{"formula": "NiSi2 on CdTe(110)", "xc": "r2SCAN meta-GGA", "specific interface energy γ_i [J/m²]": 1.02}
{"formula": "TiNi2Ga on β-Ga2O3(001)", "xc": "r2SCAN meta-GGA", "specific interface energy γ_i [J/m²]": 0.78}